Simulation summary

According to DFT (LDA), the (010) surface of CoAl2Si2 (C2/m) (3.7 Å film) has a density of states within about 0.2 eV of the Fermi level of 0.617 states/eV per atom.